Computed values

[r2SCAN+rVV10] Ga2TeSe2 [I41md]: electron effective mass mn* (density of states) = 0.98 mₑ, effective conduction band density of states (300 K) = 2.4e+19 per cm³, energy separation to the next conduction band = 0.87 eV, effective hole mass = 1.4 mₑ, hole DOS effective mass = 2.0 mₑ, effective density of states in the valence band at 300 K = 7.3e+19 per cm³
[r2SCAN+rVV10 with HSE06 band edges] BeO2H2(001) (P212121)/BaTiF6(11-20) (R-3m) heterointerface: barrier height for holes going from BeO2H2 to BaTiF6 = 2.95 eV, barrier height for electrons going from BaTiF6 to BeO2H2 = 3.91 eV